Simulation summary

Zn2Mg4Ca (R-3m, #166) / r2SCAN / ε2 at 3 eV excluding the intraband (Drude) term: 8.0 / ε2 at 5 eV excluding the intraband (Drude) term: 2.2
MgCa4Ba (P4/mmm, #123) / r2SCAN / ε2 at 0.5 eV excluding the intraband (Drude) term: 54 / ε2 at 0.75 eV excluding the intraband (Drude) term: 41 / ε2 at 1 eV excluding the intraband (Drude) term: 26 / ε2 at 1.25 eV excluding the intraband (Drude) term: 18 / ε2 at 1.5 eV excluding the intraband (Drude) term: 11 / ε2 at 2 eV excluding the intraband (Drude) term: 5.7
Pd6TiLa (P4/mmm, #123) / r2SCAN / ε2 at 3 eV excluding the intraband (Drude) term: 25 / ε2 at 5 eV excluding the intraband (Drude) term: 9.5
Sr3Ag3In8 (Immm) / r2SCAN / ε2 at 3 eV excluding the intraband (Drude) term: 12 / ε2 at 5 eV excluding the intraband (Drude) term: 3.9
ordered Ba0.5Sr0.5Ga2 (P6/mmm, #191) / r2SCAN / ε2 at 3 eV excluding the intraband (Drude) term: 15 / ε2 at 5 eV excluding the intraband (Drude) term: 7.3
Ir3V2Mg (P4/mmm, #123) / r2SCAN / ε2 at 3 eV excluding the intraband (Drude) term: 24 / ε2 at 5 eV excluding the intraband (Drude) term: 10
W2V3Ti (P-3m1, #164) / r2SCAN / ε2 at 3 eV excluding the intraband (Drude) term: 24 / ε2 at 5 eV excluding the intraband (Drude) term: 15
Yb2Pd6In13 (C2/m) / r2SCAN / ε2 at 3 eV excluding the intraband (Drude) term: 10 / ε2 at 5 eV excluding the intraband (Drude) term: 5.9
Mg2ScHf3N6 (C2/m) / r2SCAN / ε2 at 0.5 eV excluding the intraband (Drude) term: 1.0 / ε2 at 0.75 eV excluding the intraband (Drude) term: 0.28 / ε2 at 1 eV excluding the intraband (Drude) term: 0.60 / ε2 at 1.25 eV excluding the intraband (Drude) term: 1.2 / ε2 at 1.5 eV excluding the intraband (Drude) term: 0.51 / ε2 at 2 eV excluding the intraband (Drude) term: 0.17
Sn2AgPdSr (I-4m2, #119) / r2SCAN / ε2 at 3 eV excluding the intraband (Drude) term: 9.4 / ε2 at 5 eV excluding the intraband (Drude) term: 5.5
BiAu4Ca3 (R-3m, #166) / r2SCAN / ε2 at 0.5 eV excluding the intraband (Drude) term: 43 / ε2 at 0.75 eV excluding the intraband (Drude) term: 48 / ε2 at 1 eV excluding the intraband (Drude) term: 50 / ε2 at 1.25 eV excluding the intraband (Drude) term: 37 / ε2 at 1.5 eV excluding the intraband (Drude) term: 23 / ε2 at 2 eV excluding the intraband (Drude) term: 21
AlIn3Zn4Ba2 (P-4m2, #115) / r2SCAN / ε2 at 0.5 eV excluding the intraband (Drude) term: 31 / ε2 at 0.75 eV excluding the intraband (Drude) term: 22 / ε2 at 1 eV excluding the intraband (Drude) term: 22 / ε2 at 1.25 eV excluding the intraband (Drude) term: 19 / ε2 at 1.5 eV excluding the intraband (Drude) term: 20 / ε2 at 2 eV excluding the intraband (Drude) term: 19
CaMg5Pd2 (Immm) / r2SCAN / ε2 at 0.5 eV excluding the intraband (Drude) term: 108 / ε2 at 0.75 eV excluding the intraband (Drude) term: 55 / ε2 at 1 eV excluding the intraband (Drude) term: 32 / ε2 at 1.25 eV excluding the intraband (Drude) term: 19 / ε2 at 1.5 eV excluding the intraband (Drude) term: 12 / ε2 at 2 eV excluding the intraband (Drude) term: 6.8
AlBiAsO6 (P-31c, #163) / r2SCAN / ε2 at 0.5 eV excluding the intraband (Drude) term: 0.03 / ε2 at 0.75 eV excluding the intraband (Drude) term: 0.00 / ε2 at 1 eV excluding the intraband (Drude) term: 0.09 / ε2 at 1.25 eV excluding the intraband (Drude) term: 0.92 / ε2 at 1.5 eV excluding the intraband (Drude) term: 1.6 / ε2 at 2 eV excluding the intraband (Drude) term: 1.4
AlInRh4Fe2 (P4/mmm, #123) / r2SCAN / ε2 at 0.5 eV excluding the intraband (Drude) term: 17 / ε2 at 0.75 eV excluding the intraband (Drude) term: 18 / ε2 at 1 eV excluding the intraband (Drude) term: 17 / ε2 at 1.25 eV excluding the intraband (Drude) term: 18 / ε2 at 1.5 eV excluding the intraband (Drude) term: 25 / ε2 at 2 eV excluding the intraband (Drude) term: 28
Ga3In4Zn (C2/m, #12) / r2SCAN / ε2 at 0.5 eV excluding the intraband (Drude) term: 171 / ε2 at 0.75 eV excluding the intraband (Drude) term: 141 / ε2 at 1 eV excluding the intraband (Drude) term: 93 / ε2 at 1.25 eV excluding the intraband (Drude) term: 66 / ε2 at 1.5 eV excluding the intraband (Drude) term: 45 / ε2 at 2 eV excluding the intraband (Drude) term: 25
Au2MgY2 (P4/mbm, #127) / r2SCAN / ε2 at 3 eV excluding the intraband (Drude) term: 6.8 / ε2 at 5 eV excluding the intraband (Drude) term: 6.3
In2Pt9Y (P4/mmm, #123) / r2SCAN / ε2 at 3 eV excluding the intraband (Drude) term: 14 / ε2 at 5 eV excluding the intraband (Drude) term: 7.7
La2GeSb (Cmcm, #63) / r2SCAN+rVV10 / ε2 at 0.5 eV excluding the intraband (Drude) term: 18 / ε2 at 0.75 eV excluding the intraband (Drude) term: 17 / ε2 at 1 eV excluding the intraband (Drude) term: 16 / ε2 at 1.25 eV excluding the intraband (Drude) term: 12 / ε2 at 1.5 eV excluding the intraband (Drude) term: 10 / ε2 at 2 eV excluding the intraband (Drude) term: 13
SnLiS2 (R-3m, #166) / r2SCAN / ε2 at 3 eV excluding the intraband (Drude) term: 4.2 / ε2 at 5 eV excluding the intraband (Drude) term: 12
Sn2Pt5Rh (Pbam, #55) / r2SCAN / ε2 at 0.5 eV excluding the intraband (Drude) term: 13 / ε2 at 0.75 eV excluding the intraband (Drude) term: 19 / ε2 at 1 eV excluding the intraband (Drude) term: 22 / ε2 at 1.25 eV excluding the intraband (Drude) term: 30 / ε2 at 1.5 eV excluding the intraband (Drude) term: 35 / ε2 at 2 eV excluding the intraband (Drude) term: 44
Ta2Y2C3 (C2/m, #12) / r2SCAN / ε2 at 3 eV excluding the intraband (Drude) term: 8.2 / ε2 at 5 eV excluding the intraband (Drude) term: 7.0
Ba2AuZn3In4 (P-4m2) / r2SCAN / ε2 at 3 eV excluding the intraband (Drude) term: 11 / ε2 at 5 eV excluding the intraband (Drude) term: 4.9
Sc2MgRh (Immm) / r2SCAN / ε2 at 0.5 eV excluding the intraband (Drude) term: 46 / ε2 at 0.75 eV excluding the intraband (Drude) term: 35 / ε2 at 1 eV excluding the intraband (Drude) term: 29 / ε2 at 1.25 eV excluding the intraband (Drude) term: 27 / ε2 at 1.5 eV excluding the intraband (Drude) term: 21 / ε2 at 2 eV excluding the intraband (Drude) term: 23